DFT results

compound; space group; case; functional; result
V2FePt3; Cmmm; (131) surface, ending in V2FePt3 over V2FePt3; r2SCAN; "outward displacement of the outermost V atoms relative to the slab centre -0.01 Å; outward displacement of the outermost Pt atoms relative to the slab centre -0.04 Å; outward displacement of the outermost Fe atoms relative to the slab centre -0.10 Å"
(1 1 1)-oriented NaCl-type CHf surface; -; top layer a half-occupied layer of Hf, then C; r2SCAN; outward displacement of the outermost Hf atoms relative to the slab centre -0.26 Å
(1 1 0)-oriented orthorhombic Cu2S4SiZn surface; Pmn21, no. 31; top layer ZnS, then CuS; r2SCAN; "outward displacement of the outermost S atoms relative to the slab centre 0.11 Å; outward displacement of the outermost Zn atoms relative to the slab centre -0.61 Å"
ScFe2; Fd-3m; (110) surface, ending in half a plane of Fe over ScFe; r2SCAN; outward displacement of the outermost Fe atoms relative to the slab centre -0.13 Å
(0 0 1)-oriented orthorhombic CaO7P2Pd surface; Imma, no. 74; top layer a half-occupied layer of Pd, then 2 O; r2SCAN; outward displacement of the outermost Pd atoms relative to the slab centre -1.43 Å
(0 1 0)-oriented orthorhombic Al4AuCa2Pd surface; Amm2, no. 38; top layer Al4AuCa2Pd, then Al4AuCa2Pd; r2SCAN; "outward displacement of the outermost Ca atoms relative to the slab centre 0.05 Å; outward displacement of the outermost Pd atoms relative to the slab centre -0.11 Å; outward displacement of the outermost Au atoms relative to the slab centre -0.08 Å; outward displacement of the outermost Al atoms relative to the slab centre -0.06 Å"
Ti4ZnN2; Cmcm; (010) surface, ending in half a plane of Ti over Ti; r2SCAN; outward displacement of the outermost Ti atoms relative to the slab centre -0.34 Å
Ruddlesden–Popper Sr3Ti2O7; I4/mmm; (110) surface, ending in half a plane of O over Sr3Ti2O3; r2SCAN; outward displacement of the outermost O atoms relative to the slab centre -0.30 Å
(10-10)-oriented hexagonal Co3GaGe2 surface; P6/mmm, no. 191; top layer a half-occupied layer of CoGa, then Ge; r2SCAN; "outward displacement of the outermost Co atoms relative to the slab centre -0.10 Å; outward displacement of the outermost Ga atoms relative to the slab centre -0.01 Å"
(0001)-oriented rosiaite-type CaO6Sb2 surface; -; top layer a half-occupied layer of Ca, then 3 O; r2SCAN; outward displacement of the outermost Ca atoms relative to the slab centre -0.51 Å
(0001)-oriented rhombohedral PrTe2Tl surface; R-3m, no. 166; top layer a half-occupied layer of Tl, then Te; r²SCAN+rVV10; outward displacement of the outermost Tl atoms relative to the slab centre -0.38 Å
(1 0 0)-oriented monoclinic As2BaGa2 surface; P21/c, no. 14; top layer Ba, then As; r²SCAN+rVV10; outward displacement of the outermost Ba atoms relative to the slab centre -0.45 Å
YRhSn; P-62m; (10-10) surface, ending in half a plane of YRhSn over Sn; r2SCAN; "outward displacement of the outermost Y atoms relative to the slab centre -0.33 Å; outward displacement of the outermost Sn atoms relative to the slab centre 0.04 Å; outward displacement of the outermost Rh atoms relative to the slab centre -0.27 Å"
(0 0 1)-oriented tetragonal InIr2Nb2Sb surface; I-42d, no. 122; top layer a half-occupied layer of Ir, then Nb2InSb; r2SCAN; outward displacement of the outermost Ir atoms relative to the slab centre -0.36 Å
(1 1 0)-oriented CuAl2-type AgIn2 surface; -; top layer a half-occupied layer of In, then In; r2SCAN; outward displacement of the outermost In atoms relative to the slab centre -0.09 Å
NiTa2O6; P42/mnm; (100) surface, ending in 3 O over NiTa2; r²SCAN+U; outward displacement of the outermost O atoms relative to the slab centre 0.07 Å